DFT results

1. Ti2PdC in R3m, rhombohedral: r2SCAN meta-GGA interband ε2 (0.5 eV) 71, interband ε2 (0.75 eV) 49, interband ε2 (1 eV) 36, interband ε2 (1.25 eV) 19, interband ε2 (1.5 eV) 15, interband ε2 (2 eV) 17
2. Rh3Sb in P63/mmc, hexagonal: DFT (PBEsol) density of states within about 0.2 eV of the Fermi level 0.752 states/eV per atom, shear modulus (Hill average) 73.11 GPa, Young's modulus (Hill average) 198.6 GPa, elastic constant C11 363.9 GPa, elastic constant C12 156.8 GPa, elastic constant C13 166.6 GPa
3. Zr4IrCu in P4/mmm: DFT-LDA theoretical band gap 0.0 eV
4. scandium digermanide (ScGe2) in Cmcm, orthorhombic, under biaxial strain of -2.4% in the (001) plane: TM density of states within about 0.2 eV of the Fermi level 0.367 states/eV per atom
5. Ca8AsP3I4 in R-3m, rhombohedral, Li_Ca center, 18h site at (0.16, 0.84, 0.6): HSE06 hybrid DFT (remark: further charges may be stable) transition level above valence band (0/-1) 0.36 eV, transition level below conduction band (0/-1) 1.91 eV
6. AISe (AgInSe2) in R-3m, rhombohedral, uniaxially strained by +0.75% along [1-100]: r2SCAN meta-GGA lowest optical phonon at the zone centre (negative if imaginary) 28.67 cm⁻¹
7. gallium sesquioxide (Ga2O3), interstitial vanadium diffusion, β-phase, q = +3, unpaired electrons: 2: RPA+ on HSE06's orbitals (remark: In r2SCAN a form with the displaced host atom further from the guest, or the host further rearranged, lies up to 0.2 eV below the lowest compact form; this method missed its lab check) migration barrier (along [0 0 1]) 0.73 eV
8. MgSc2ZrO6 in R3, rhombohedral: r2SCAN meta-GGA Young's modulus 222 GPa
9. NiRh2Ir in C2/m: r2SCAN + spin-orbit coupling magnetic anisotropy constant 1.96 MJ/m³, magnetic anisotropy energy 0.64 meV per magnetic atom
10. cubic boron monoarsenide in F-43m, cubic, temperature: 300: r2SCAN meta-GGA lattice thermal conductivity in its best direction at 300 K by the Boltzmann equation in r2SCAN 1415.01 W/(m K), mean lattice thermal conductivity with one isotope of each element at 300 K by the Boltzmann equation in r2SCAN 1664.18 W/(m K), share of the heat-carrying phonons' scattering that is by four-phonon collisions at 300 K by the Boltzmann equation in r2SCAN 23.9 %, free path beyond which half of the heat is carried at 300 K by the Boltzmann equation in r2SCAN 1301.4 nm, lattice thermal conductivity along a at 300 K by the Boltzmann equation in r2SCAN 1415.01 W/(m K), lattice thermal conductivity along b at 300 K by the Boltzmann equation in r2SCAN 1415.01 W/(m K) [experiment: thermal conductivity = 1160 W/(m K) (zincblende, single crystal, 298 K, natural boron, highest of many spots, time-domain thermoreflectance)]
11. ordered Si0.5Sn0.5 in I-4, tetragonal: HSE06 hybrid DFT theoretical smallest direct gap 1.419 eV, hole mass (harmonic mean over directions) 0.141 m_e
12. alpha-SrCN2 in Pnma, electrons: HSE06 + spin-orbit coupling highest power factor over relaxation time (300 K) 3.6 ×10¹⁰ W/(m K² s), highest power factor over relaxation time (600 K) 9.9 ×10¹⁰ W/(m K² s), highest power factor over relaxation time (900 K) 17 ×10¹⁰ W/(m K² s)
13. Hf2TaCN in R3m, on the lattice of Hf2ZrCN: SCAN+rVV10 density of states within about 0.2 eV of the Fermi level 0.226 states/eV per atom
14. tetragonal bismuth(III) oxyiodide in P4/nmm, tetragonal: r2SCAN + spin-orbit coupling undoped Seebeck coefficient (a, 900 K) -472 μV/K, undoped Seebeck coefficient (c, 900 K) 533 μV/K
15. V5Se8 in C2/m, monoclinic: r2SCAN+rVV10 largest atomic moment 1.86 μB, magnetisation 0.41 T, size of the spin polarisation at Fermi level 100 %, lead of parallel spins over the best other order 12 meV per magnetic atom
16. Zn2NiMn3O8 in C2/m, monoclinic: r2SCAN+U elastic constant (C11) 283 GPa, elastic constant (C12) 140 GPa, elastic constant (C13) 115 GPa, elastic constant (C22) 276 GPa, elastic constant (C23) 124 GPa, elastic constant (C33) 311 GPa